DFT results

beta-CrHgO4
functional: G0W0 from r2SCAN
calculated direct–fundamental quasiparticle gap difference (G₀W₀, electron–hole interaction neglected): 0.00 eV

InZn2SbO6 (R3)
functional: G0W0 from r2SCAN
calculated direct–fundamental quasiparticle gap difference (G₀W₀, electron–hole interaction neglected): 0.00 eV

C4H2O2N4Se9 (C2)
functional: G0W0 from r2SCAN
calculated direct–fundamental quasiparticle gap difference (G₀W₀, electron–hole interaction neglected): 0.27 eV